DFT results

monoclinic AlIn3P3As (Cm, no. 8), +1.2% biaxial strain in the (010) plane by DFT-r2SCAN => first-shell Al bond distance (max.) 2.480 angstrom, (010) out-of-plane strain -0.763 %